DFT results

(0001) YbMg2Sb2 surface [P-3m1, #164], outermost layer Mg, subsurface Sb; r2SCAN+rVV10; surface relaxation Δz of the outer Mg atoms (relative to the slab center, outward positive): -0.22 Å
Au$_{2}$Ba [P6/mmm], (0001)-oriented surface, top layer half a plane of Au, then Ba; r2SCAN; surface relaxation Δz of the outer Au atoms (relative to the slab center, outward positive): -0.34 Å
10H-ZnS [P6$_{3}$mc], (11$\bar{2}$0)-oriented surface, top layer ZnS, then ZnS; r2SCAN; surface relaxation Δz of the outer Zn atoms (relative to the slab center, outward positive): -0.44 Å; surface relaxation Δz of the outer S atoms (relative to the slab center, outward positive): 0.12 Å
BaRhIrO6 [P312], (0001) surface, ending in half a plane of Ba over 3 O; r2SCAN; surface relaxation Δz of the outer Ba atoms (relative to the slab center, outward positive): -0.48 Å